First-principles data

With optPBE-vdW, we obtain for Rb2ZnCl2Br2 (space group I4/mmm) a unit cell volume (14 atoms) of 433.5 Å³.